## monoclinic Sn3Sc2Te6 (No. 12)
r2SCAN+rVV10 results
total spin moment per formula unit: 0.00 μB

## rhombohedral Ag4EuSb2 (No. 166)
r²SCAN results
net magnetic moment per formula unit: 6.94 μB